First-principles data

bismuth telluride iodide [P3m1]
functional: the study of doping limits (r2SCAN+rVV10, against HSE06's band edges)
n-type pinning energy below the CBM: 0.33 eV
p-type doping limit relative to the valence band maximum: 0.28 eV

Mg2Rh5Si2Sb [P4/mbm]
functional: r²SCAN
remark: metallic, and in good metals electrons carry most of the heat
bulk-to-shear modulus ratio: 2.18
longitudinal sound velocity: 5.76 km s⁻¹
transverse sound velocity: 3.08 km s⁻¹
average sound speed v_avg: 3.44 km s⁻¹
θ_Debye: 412 K
minimum lattice thermal conductivity κ_min: 1.1 W/m·K

GeSi8C [R3m]
functional: r²SCAN
volume per atom: 18.4 A^3/atom

ordered Cd0.75Zn0.25Se0.25Te0.75 [R3m], under biaxial strain of -1.5% in the (10-10) plane
functional: Stillinger-Weber (force field)
softest optical mode frequency at q = 0 (negative if unstable): 39.51 1/cm

YIr2PdB [P4/mmm]
functional: r²SCAN
color coordinate L*: 77
CIELAB a* (+ red, − green): -2
CIELAB b*: 2
CIELAB chroma C*: 3

GaCrO3 [C2/c], evaluated at temperature T = 300 K
functional: r2SCAN+U
phonon thermal conductivity in the a direction inside one 100 nm grain: 8.3 W/m·K
phonon thermal conductivity in the b direction inside one 100 nm grain: 11 W/m·K
lattice thermal conductivity along the c axis within a single 100 nm grain: 16 W/m·K

(110) Zn3Ta2O8 surface [C2/c], terminated by 2 O over Zn, from the bulk band edges
functional: r²SCAN
surface electron affinity: 3.40 eV

(10-10) YNi4Ge surface [P6222]
functional: r²SCAN
adsorption energy of the undissociated NH3 molecule with the r²SCAN meta-GGA: -0.98 eV

(100) cadmium polonide surface [F-43m]
functional: r2SCAN+rVV10
specific surface energy: 0.34 J m-2

(100) YCoC surface [P42/mmc], terminated by Co2C over Y2C
functional: r²SCAN
WF: 4.38 eV

CuAg12Au3 [P4/mmm]
functional: r²SCAN
electronic DOS at the Fermi energy: 0.26 per eV per atom

GdIr2Ga2 [I4/mmm], uniaxial strain ∥ [001]: -1%
functional: PBEsol+U
theoretical VBM–CBM gap: 0.00 eV

CuVP2S6 [P1]
functional: spin-polarised G0W0@HSE06
separation between the conduction band edge and the lowest unoccupied d level in G₀W₀ starting from HSE06: 0.00 eV

CoNi3 [R-3m]
functional: r2SCAN+DMFT at 600 K with a fixed double counting
percentage of magnetic-ion-derived states at the poorer edge of the DMFT gap Eg, reported as 0 if Eg is zero or set by a wide band: 0.00 %
average long-lived magnetic moment of the Co atoms from DMFT: 0.76 μB

ReGaSi [P4/nmm]
functional: r²SCAN
average on-site IFC (Re): 321 N/m
average on-site IFC (Ga): 153 N/m
average on-site IFC (Si): 218 N/m

Ag7Zn2InSb2 [Cmmm]
functional: r²SCAN
color coordinate L*: 84
CIELAB a* (+ red, − green): 2
CIELAB b*: -2
CIELAB chroma C*: 3

Mg2SnS4 [P4122]
functional: r²SCAN
tin electric field gradient (Vzz): 1.73 ×10²¹ V/m²
EFG asymmetry parameter η at the Sn site: 0.82

YRuSn [Pnma]
functional: r²SCAN
Sn 5p orbital occupancy per atom: 2.7
occupied Sn 5p band center relative to the Fermi level: -3.00 eV

interface between a-Ga0.5Si0.5O1.07N0.46 and ML MoS2
functional: r2SCAN with hybrid band edges
remark: a learned potential made the glass; this method failed its lab check
conduction band offset Ec(Ga0.5Si0.5O1.07N0.46) − Ec(MoS2): 1.53 eV
valence band offset Ev(MoS2) − Ev(Ga0.5Si0.5O1.07N0.46): 1.676 eV

InP(110)/Sr3SiO(100) junction
functional: r2SCAN+rVV10
ideal work of separation: 1.31 J m-2
shortest interfacial contact distance: 2.52 Å

SrCuAg [P-6m2]
functional: r²SCAN
mean Bader charge on strontium atoms: 1.38 e
mean Bader charge on copper atoms: -0.55 e
mean Bader charge on silver atoms: -0.82 e

VW2Al [Ama2]
functional: r²SCAN
volume per atom: 14.8 A^3/atom

antiperovskite Sr3BiN, point defect Sr_{i}
functional: HSE06
remark: further charges may be stable
transition level ε(2+/+) measured from the VBM: 0.90 eV
transition level ε(2+/+) measured down from the CBM: 0.02 eV
transition level ε(+/0) measured from the VBM: 0.92 eV
donor ionization energy (+/0): 0.00 eV

ordered Cs0.5K0.5MgSb0.5As0.5 [Imm2]
functional: LDA
volume per atom: 30.2 A^3/atom

La3Ni2Ag4 [C2/m]
functional: r²SCAN
resistivity × MFP, worst axis: 22.1 ×10⁻¹⁶ Ω m²

ordered Mg0.4Cd0.6S0.6Te0.4 [R3m]
functional: r²SCAN
ΔHf: -0.93 eV atom⁻¹

CaCu2Ga2 [I4/mmm]
functional: r²SCAN
average Bader volume of Ca: 14.0 Å3
average Bader volume of Cu: 17.1 Å3
average Bader volume of Ga: 19.9 Å3

Cs2KPb2Cl7 [I4/mmm]
functional: r2SCAN+rVV10
average Bader volume of Cs: 41.5 Å3
average Bader volume of K: 27.4 Å3
average Bader volume of Pb: 22.6 Å3
average Bader volume of Cl: 37.4 Å3

defect chalcopyrite CdAl2Te4 [I-4], point defect Li_{Cd}
functional: r2SCAN+rVV10 with HSE06 band edges
remark: further charges may be stable
zero-phonon line for electron capture in charge state 0: 2.18 eV
Franck-Condon shift dFC for capture of an electron by a center of charge 0: 0.28 eV
avg. phonon energy (e⁻ capture at q = 0): 27 meV
HR factor S, lower limit (e⁻ capture, charge state 0): 10.5
classical NMP barrier (e⁻ capture, initial charge state 0): 3.18 eV
luminescence peak if a centre of charge 0 captures an electron radiatively: 1.90 eV

Ba2Y(CO3)2F3 [Pbcn], point defect V_{O}, Wyckoff 8d, x = 0.2, y = 0.12, z = 0.86
functional: DD-RSH-CAM
remark: further charges may be stable
transition level ε(−/2−) measured from the VBM: 8.96 eV
transition level ε(−/2−) measured down from the CBM: 1.16 eV

Rh7Al [Fm-3m]
functional: r²SCAN
electronic DOS at the Fermi energy: 0.88 per eV per atom

CsCa(CO3)F [P-62m]
functional: r²SCAN
αe: 3.41
binding energy of the electron polaron: 162 meV
electron polaron effective mass: 1.2 m_0
hole–LO-phonon Fröhlich coupling αh: 10.2
⟨ħω_LO⟩: 45 meV